Simulation summary

crystal; space group; measured; method; result
Rh2Os5Ta9; I4/mmm; -; PBE; "volumetric mass density 17.62 g/cm3; E_coh per atom 8.20 eV/atom; N(EF) 0.91 per eV per atom"
HfNBr; Pmmn; -; r2SCAN+D4; "volumetric mass density 7.05 g/cm3; decomposition energy (negative if stable) 11 meV/atom"
NbN; Fm-3m; density 8.4 g/cm³ (fcc, 298 K); r2SCAN; "volumetric mass density 8.28 g/cm3; decomposition energy (negative if stable) 230 meV/atom; N(EF) 0.44 per eV per atom"
OsNiO4; Cmmm; -; r2SCAN; "volumetric mass density 8.51 g/cm3; decomposition energy (negative if stable) -36 meV/atom; E_coh per atom 5.19 eV/atom; N(EF) 0.29 per eV per atom"
wurtzite BN; -; density 3.49 g/cm³ (wurtzite, 296 K); vdW-DF-cx; "volumetric mass density 3.47 g/cm3; decomposition energy (negative if stable) 19 meV/atom"
VBF5; I-4; -; r2SCAN+U; volumetric mass density 3.20 g/cm3
Cs3BAs2; P21/c; Cs3BAs2 (monoclinic): density 3.929 g/cm³ (single crystal, X-ray density); r2SCAN+rVV10; "volumetric mass density 3.86 g/cm3; decomposition energy (negative if stable) 21 meV/atom; E_coh per atom 2.99 eV/atom"
HfPdSe2; P-3m1; -; HSEsol; "volumetric mass density 9.64 g/cm3; decomposition energy (negative if stable) 180 meV/atom"
ReWLu; Imma; -; r2SCAN; "volumetric mass density 16.30 g/cm3; decomposition energy (negative if stable) 10 meV/atom; E_coh per atom 6.78 eV/atom; N(EF) 0.54 per eV per atom"
CsIrO4; C2/c; -; r2SCAN; "volumetric mass density 5.39 g/cm3; decomposition energy (negative if stable) 14 meV/atom; E_coh per atom 4.20 eV/atom"
FeKS2; C2/c; density 2.563 g/cm³; r2SCAN; "volumetric mass density 2.64 g/cm3; decomposition energy (negative if stable) -62 meV/atom; E_coh per atom 3.90 eV/atom"
Ti2Nb2CN3; R-3m; -; r2SCAN; "volumetric mass density 6.77 g/cm3; decomposition energy (negative if stable) 56 meV/atom; E_coh per atom 6.94 eV/atom; N(EF) 0.39 per eV per atom"
AtIBr; P-1; -; r2SCAN+rVV10; volumetric mass density 5.24 g/cm3
Bi2Au2AgK3; Pm; -; r2SCAN+rVV10; "volumetric mass density 6.48 g/cm3; decomposition energy (negative if stable) 92 meV/atom; E_coh per atom 2.63 eV/atom"
ZrSb; P2_13; -; r2SCAN; "volumetric mass density 7.75 g/cm3; decomposition energy (negative if stable) 9 meV/atom; E_coh per atom 4.92 eV/atom; N(EF) 0.44 per eV per atom"
double perovskite PtMgLa2O6; -; -; r2SCAN; "volumetric mass density 7.89 g/cm3; E_coh per atom 5.98 eV/atom"